Calculated properties

formula; space group; method; result
MgO4S; #141; r2SCAN+rVV10; cell volume V (24 atoms) 240.9 Å³
cesium thallium vanadium bromide CsTlV2Br8; #148; r2SCAN+U+rVV10; "cell volume V (hexagonal axes) 1279 Å³; number of formula units Z 3; volume per atom 35.54 Å³"
Sr-Au-Al compound SrAuAl3; #107; PET-OMAD-S (machine-learned potential); cell volume V (10 atoms) 209.7 Å³
Ag2CdPbS2Se2; #42; hybrid DFT (HSE06); cell volume V (Z = 4) 869.6 Å³
Al4P3As; R3m; PET-OMAD-S (machine-learned potential); cell volume V (hexagonal axes, 24 atoms) 505.0 Å³
titanium tin sulfide TiSnS4; #156; DFT (LDA); cell volume V (Z = 1) 120.0 Å³
Hg3S2Se; #5; HSEsol; cell volume V (12 atoms) 293.4 Å³
SrMnPtAs2; F222; MACE-MPA-0 (machine-learned potential); "cell volume V (Z = 4) 419.1 Å³; volume per atom 20.96 Å³"